Formula & Symmetry & System & measured & Functional & Result \\
\hline
rhombohedral KLaO$_2$ & R$\bar{3}$m & - & density = 4.68 g/cm³ (α-NaFeO2 type, powder, directly measured, not X-ray density) & r²SCAN+rVV10 & density 4.76 g/cm³; energy above competing phases -115 meV/atom; cohesive energy 5.62 eV/atom \\
orthorhombic Co(OH)F & Pmn2$_1$ & - & - & r²SCAN+rVV10 & density 4.45 g/cm³ \\
NaYI₄ & No. 10 & - & - & vdW-DF-cx & density 4.39 g/cm³; energy above competing phases 15 meV/atom \\
tetragonal BaU$_2$O$_7$ & I4/mmm & - & - & r²SCAN+rVV10 & density 8.35 g/cm³; energy above competing phases 136 meV/atom; cohesive energy 6.69 eV/atom \\
NaCd4As3 & R-3m & - & - & DFT (r2SCAN) & density 5.90 g/cm³; energy above competing phases -9 meV/atom; cohesive energy 2.06 eV/atom; states at Fermi level 0.00 per eV per atom \\
hexagonal CuIrO$_2$ & P6$_3$/mmc & - & - & DFT (r2SCAN) & density 9.78 g/cm³; energy above competing phases 179 meV/atom; cohesive energy 4.74 eV/atom \\
triclinic LaI$_2$Br & P$\bar{1}$ & spin polarization neglected & - & r²SCAN+rVV10 & density 5.37 g/cm³; cohesive energy 4.08 eV/atom \\
VTc2Rh & Pmm2 & - & - & DFT (r2SCAN) & density 10.47 g/cm³; cohesive energy 5.79 eV/atom; states at Fermi level 0.92 per eV per atom \\
orthorhombic NaDyTi$_2$O$_6$ & Imm2 & - & - & DFT (r2SCAN) & density 5.69 g/cm³; energy above competing phases 26 meV/atom \\
monoclinic Np$_3$Ir$_2$Ga$_9$ & C2/m & - & - & DFT (r2SCAN) & density 10.82 g/cm³; energy above competing phases 26 meV/atom; cohesive energy 4.36 eV/atom; states at Fermi level 0.46 per eV per atom \\
Sc2CoSi2 & C2/m & - & - & DFT (r2SCAN) & density 4.24 g/cm³; cohesive energy 5.24 eV/atom; states at Fermi level 0.545 per eV per atom \\
hexagonal BaHfSe$_3$ & P6$_3$/mmc & - & - & HSE06+D3 & density 6.81 g/cm³ \\
tetragonal Na$_2$TiNiH$_6$ & P4/mmm & - & - & r²SCAN+rVV10 & density 2.86 g/cm³; energy above competing phases 169 meV/atom; cohesive energy 2.80 eV/atom; states at Fermi level 0.16 per eV per atom \\
Ti7Al & P-6m2 & - & - & DFT (r2SCAN) & density 4.42 g/cm³; energy above competing phases 42 meV/atom; cohesive energy 4.65 eV/atom; states at Fermi level 0.79 per eV per atom \\
rhombohedral TlCuTa$_2$S$_4$ & R3m & - & - & r²SCAN+rVV10 & density 8.28 g/cm³; cohesive energy 5.41 eV/atom; states at Fermi level 0.219 per eV per atom \\
tetragonal CsSr$_2$Cl$_5$ & I$\bar{4}$m2 & - & - & r²SCAN+rVV10 & density 2.77 g/cm³; energy above competing phases 205 meV/atom; cohesive energy 4.00 eV/atom \\